Computed values

Crystal  Method  Remark  Result
crystalline V on a ZrO2 substrate  r²SCAN with HSE06 band edges  a learned potential made the glass; doubtful  p-type SBH 4.202 eV
Ta0.7Lu0.3O2.2/GaN heterojunction  r²SCAN with hybrid band edges  a learned potential made the glass  valence band offset (barrier for holes) 1.211 eV
crystalline Ti3Al on amorphous Al2O3  r²SCAN with HSE06 band edges  a learned potential made the glass; doubtful  p-type SBH 4.847 eV
crystalline Al3Tc on a ZrO2 substrate, with 2 interfacial O atoms per nm²  r²SCAN with HSE06 band edges  a learned potential made the glass; doubtful  p-type SBH 4.092 eV
film of Pt(111) [Fm-3m] on PbI2(0001) [P6_3mc] [4H polytype]  r²SCAN+rVV10 with HSE06 band edges  this method failed a lab check: a barrier's change between two metals on one substrate  p-type SBH 1.80 eV
amorphous PrScO3 on GaN  r²SCAN with hybrid band edges  a learned potential made the glass; 4f levels left out  valence band offset (barrier for holes) 0.665 eV
Ga0.7La0.3O1.29N0.14/GaN heterojunction  r²SCAN with hybrid band edges  a learned potential made the glass  valence band offset (barrier for holes) 0.641 eV
AgMn on a HfO2 substrate  r²SCAN with HSE06 band edges  a learned potential made the glass; doubtful  p-type SBH 3.922 eV
La0.6Nb0.4O1.9/GaN heterojunction  r²SCAN with hybrid band edges  a learned potential made the glass  valence band offset (barrier for holes) 0.803 eV
largely disordered CuLu on a HfO2 substrate, with 4.5 interfacial O atoms per nm²  r²SCAN with HSE06 band edges  a learned potential made the glass; doubtful  p-type SBH 4.483 eV
crystalline ScTa on amorphous Al2O3 with 2 O/nm² between them  r²SCAN with HSE06 band edges  a learned potential made the glass; doubtful  p-type SBH 5.072 eV
crystalline Hf3Au on amorphous ZrO2  r²SCAN with HSE06 band edges  a learned potential made the glass; doubtful  p-type SBH 4.296 eV
crystalline Ti3MoN4 on a ZrO2 substrate  r²SCAN with HSE06 band edges  a learned potential made the glass; doubtful  p-type SBH 4.185 eV
AlTi on a ZrO2 substrate  r²SCAN with HSE06 band edges  a learned potential made the glass; doubtful  p-type SBH 4.126 eV
crystalline IrZn on a HfO2 substrate, with 7 interfacial O atoms per nm²  r²SCAN with HSE06 band edges  a learned potential made the glass; doubtful  p-type SBH 2.673 eV
largely disordered BeW on an Al2O3 substrate, with 7 interfacial O atoms per nm²  r²SCAN with HSE06 band edges  a learned potential made the glass; doubtful  p-type SBH 3.662 eV
Lu on a SiO2 substrate  r²SCAN with HSE06 band edges  a learned potential made the glass; doubtful  p-type SBH 5.939 eV
MoPb on a SiO2 substrate  r²SCAN with HSE06 band edges  a learned potential made the glass; doubtful  p-type SBH 5.19 eV
TiW on a ZrO2 substrate  r²SCAN with HSE06 band edges  a learned potential made the glass; doubtful  p-type SBH 4.191 eV